First-principles data

When NaLi2USe4 (I4/mmm) is calculated with r²SCAN, the cell volume (16 atoms) is 364.3 Å³.
When LiNi4Sb2 (R-3m) is calculated with HSE06, the cell volume (hexagonal axes, 21 atoms) is 318.8 Å³.
We ran r²SCAN on Ca2CoNi3Si4 (P-4m2) and found that its cell volume is 150.9 Å³ and its number of atoms in the cell is 10.
We ran MACE-MPA-0 (machine-learned potential) on Mo2IrRh (P4/mmm) and found that its cell volume is 59.50 Å³ and its number of formula units Z is 1.
We ran HSE12 on CoRuCu10 (Cm) (remark: doubtful) and found that its cell volume (Z = 2) is 295.7 Å³.
When Pb2Si2Ge3C (Fmm2) is calculated with PBE, the cell volume (32 atoms) is 751.1 Å³.
When MgHgGe2As4 (I-4) is calculated with vdW-DF2, the cell volume is 459.1 Å³ and the number of formula units Z is 2.
When MgZn2O3 (I4/mmm) is calculated with PET-OMat-S (machine-learned potential), the cell volume (Z = 2) is 120.4 Å³ and the volume per atom is 10.04 Å³.
When Ga4As3Sb (P-4m2) is calculated with r²SCAN+SOC, the cell volume is 193.6 Å³, the number of atoms in the cell is 8 and the volume per atom is 24.20 Å³.
We ran r²SCAN on Ca2YCu2Si2S (P63/mmc) and found that its cell volume (Z = 2) is 326.1 Å³ and its volume per atom is 20.38 Å³.
We ran r²SCAN+rVV10 on K3Ce3PuSe8 (R-3m) and found that its cell volume (hexagonal axes, Z = 3) is 1455 Å³.
When Ag3Zn3Ge2 (Pmm2) is calculated with PBE, the cell volume is 137.9 Å³, the number of atoms in the cell is 8 and the volume per atom is 17.24 Å³.
When Al3GaSb2As2 (Cmm2) is calculated with r²SCAN, the cell volume is 416.0 Å³ and the number of formula units Z is 2.
When Cu4ZnO3 (P1) is calculated with r²SCAN, the cell volume is 1003 Å³ and the number of formula units Z is 10.
We ran r²SCAN on TaMnFe (Cmcm) and found that its cell volume (24 atoms) is 324.2 Å³.
When In4AlGaSe3S3 (Cm) is calculated with PBE+D3(BJ), the cell volume is 562.7 Å³ and the number of atoms in the cell is 24.